{"formula": "CdGa4As4Se", "sg": "R3m, #160", "case": "electron carriers", "xc": "HSE06 + spin-orbit coupling", "Seebeck coefficient (1e+18 cm⁻³ doping, 600 K) [μV K⁻¹]": -242, "Seebeck coefficient (1e+19 cm⁻³ doping, 600 K) [μV K⁻¹]": -93}